Crystal & Space group & Theory & Unit cell volume (Z = 2) [Å³] \\
\hline
Li$_4$IrO$_4$ & I4/m & DFT-r2SCAN & 187.4 \\